CHf₄N₃ (No. 166); r²SCAN; formation energy: -1.7 eV/atom
Ba₃MgO₈Si₂ (No. 147); a search for hops corrected in HSE06 (with a learned potential, which alone relaxed some or all structures) (remark: here with no correction for the supercell's size); migration barrier for interstitial Cu along the easiest path, by HSE06: 1.029 eV
BaGd₂O₁₀Si₃ (No. 11); r²SCAN; quadrupole coupling size (Gd): 367 MHz; highest NQR line (Gd): 194 MHz
Ca2LaCu2Ge2 (R-3m); r2SCAN+rVV10; shear modulus: 22.0 GPa; Young's modulus: 55.6 GPa; Poisson ratio: 0.26; density: 4.62 g/cm³; hydrostatic bulk modulus: 35.6 GPa; universal anisotropy index: 1.8